With r2SCAN, with a core hole, we obtain for Li2GeSe3 in Cmc21 (element: Se) a mean Se 3d5/2 BE (with core hole) of 53.23 eV and a range of Se 3d5/2 core-level binding energies across sites of 0.91 eV.